DFT results

Ag3Ga2P3 in #1; r²SCAN+rVV10; conventional cell volume 1522 Å³; number of formula units Z 10
gold (Au) in #229; PBE+D3(BJ); conventional cell volume 35.06 Å³; number of atoms in the cell 2; volume per atom 17.53 Å³
Ir2GaPb in P-6m2; PBEsol; conventional cell volume (Z = 1) 74.00 Å³; volume per atom 18.50 Å³
Mg3Pt2PdGa3 in #189; PET-MAD-S 1.6 (machine-learned potential); conventional cell volume 151.9 Å³; number of formula units Z 1
TaNbC2 in #123; SCAN; conventional cell volume (4 atoms) 44.33 Å³
Hg7S5Te2 in #160; PET-MAD-S 1.6 (machine-learned potential); conventional cell volume (hexagonal axes) 1202 Å³; number of formula units Z 3
VW in #11; HSE06; conventional cell volume (Z = 2) 57.77 Å³
Mo4CdB4 in #115; r²SCAN+rVV10; conventional cell volume 205.2 Å³; number of atoms in the cell 18; volume per atom 11.40 Å³
Ru2CoNiSi8 in P2/m; PET-OMat-S (machine-learned potential); conventional cell volume (12 atoms) 170.2 Å³; volume per atom 14.18 Å³
magnesium manganite (MgMn2O4) in #36; PBE; conventional cell volume 274.0 Å³; number of atoms in the cell 28; volume per atom 9.785 Å³
Mg2CdHg2S2Te3 in #8; LDA; conventional cell volume 571.2 Å³; number of formula units Z 2; volume per atom 28.56 Å³
InGa4P5 in #160; PBEsol; conventional cell volume (hexagonal axes) 633.9 Å³; number of formula units Z 3; volume per atom 21.13 Å³
NbSiAs in #129; PET-MAD-S 1.6 (machine-learned potential); conventional cell volume (Z = 2) 97.49 Å³
LuCoZnGa4 in #123; r2SCAN; conventional cell volume (Z = 1) 113.3 Å³
MoMnFeAl in #99; r2SCAN; conventional cell volume 55.12 Å³; number of atoms in the cell 4
Mg4Al6O12Te in #217; HSEsol; conventional cell volume 648.1 Å³; number of atoms in the cell 46